DFT results

YAgSi in Pnma; DFT-r2SCAN; calculated band gap 0.0 eV
Zn0.5Cd0.5S0.375Se0.625/Al0.875Ga0.125As0.25Sb0.75 on InP(110); HSE06 + SOC (remark: this method failed a lab check: barrier for electrons); conduction-band offset (Al0.875Ga0.125As0.25Sb0.75 minus Zn0.5Cd0.5S0.375Se0.625) 0.706 eV
Rb5Au4 in P2_1/c; DFT-r2SCAN; mean Bader atomic volume of rubidium 31.4 Å^3; mean Bader atomic volume of gold 47.7 Å^3
Ti3Ni4Bi2Sb2 in I-42m, at 300 K; DFT-r2SCAN; lattice thermal conductivity along the a axis within a single 100 nm grain 4.1 W/(m K); phonon thermal conductivity in the b direction inside one 100 nm grain 4.1 W/(m K); single-grain lattice thermal conductivity κl (c axis, 100 nm grain) 3.5 W/(m K)
CaMgVF6 in P-31c; r2SCAN+U; Curie-Weiss temperature θCW -0.99 K
La3FeRu2Co6 in C2/m; DFT-PBEsol (remark: doubtful: it relaxed to a cell whose proportions differ from the given one's by over 8%); B0 115 GPa
Ta5Nb2 in I4/mmm; DFT-r2SCAN; elastic shear modulus 50.1 GPa; Young's modulus E 139 GPa; Poisson ratio 0.38; theoretical density 14.3 g/cm3; inverse volume compressibility 195 GPa; A^U 0.10
Fm-3m Ag(111) on P63/m Si3N4(10-10), fit 3; r2SCAN+rVV10 (remark: this method failed a lab check: work of separation); work per unit area to separate the interface into two free surfaces 1.63 J/m2
alpha-vanadium hemicarbide; DFT-r2SCAN; Re εr at 633 nm wavelength 3.5; ε″(633 nm) 28
Ag3AmS3 in R-3; DFT-r2SCAN; mean Bader atomic volume of silver 19.9 Å^3; mean Bader atomic volume of americium 19.9 Å^3; mean Bader atomic volume of sulfur 24.5 Å^3
lanthanum gallium oxide in P2_1/m; DFT-r2SCAN; ΔEf -2.9 eV per atom
Sb2S7 in P-1, -3% biaxial strain in the (001) plane; r2SCAN+D3(BJ); unit-cell parameter a 6.437 angstrom; unit-cell parameter b 6.453 angstrom; lattice constant c 11.06 angstrom; theoretical density 3.427 g/cm3; mean distance to the closest neighbouring atom 2.252 angstrom; distance from antimony to the closest atom in its first coordination shell 2.356 angstrom
Zr3Pd2Al7 in R-3m; DFT-r2SCAN; Zr 4d projected DOS at the Fermi level (states/eV per Zr atom) 0.68; Pd 4d projected DOS at the Fermi level (states/eV per Pd atom) 0.092; Al 3p projected DOS at the Fermi level (states/eV per Al atom) 0.11
ScI4 in P-1; r2SCAN+rVV10; calculated lowest direct bandgap including spin-orbit interaction 1.63 eV
AgCu4Ta3O12 in P-1; r2SCAN+U; largest atomic magnetic moment 0.77 μ_B; saturation magnetisation μ_0M_s 0.00 T; energy of the lowest non-ferromagnetic order relative to the ferromagnetic state -4 meV per magnetic atom
FrAu in Fm-3m; DFT-r2SCAN; V/N 50 Å³/atom
NbFeRuPt in Pmmm; DFT-r2SCAN; shortest Fe–Pt bond length 2.67 angstrom; shortest Nb–Ru bond length 2.67 angstrom
Cs3TlSb2 in Ibam; r2SCAN+rVV10; calculated lowest direct bandgap including spin-orbit interaction 0.73 eV
NdZn3P3 in P6_3/mmc; HSE06, of the electrons alone, at long wavelengths; refractive index anisotropy (Δn) 0.036; index of refraction (n) 3.376
V0.75Ti0.25O2 in Pnma, random alloy; r2SCAN+U; mean abs. μ_spin in V spheres 0.80 μ_B
HoRh2P2 in P4/nmm; DFT-r2SCAN; absorption length at 30.4 nm (TDDFT) 13.4 nm; absorption length at 58.4 nm (TDDFT) 10.5 nm; R(30.4 nm) from TDDFT 1.96 %; R(58.4 nm) from TDDFT 16.7 %
a-Nb11.3Ti8.3W5.3Zr4.7O70.3; r2SCAN+rVV10 (remark: a learned potential made the glass); mass per unit volume 4.67 g/cm3
Sc6Rh2Au in Immm; DFT-r2SCAN; imaginary dielectric function ε2 (interband only) at 3 eV 11; imaginary dielectric function ε2 (interband only) at 5 eV 7.6
Si16BC14N in Pmm2; an optimally tuned hybrid (PBE-based); tuned short-range exact-exchange admixture 25.4 %; quadratic spread of the Wannier function used to tune the functional 2.00 Å²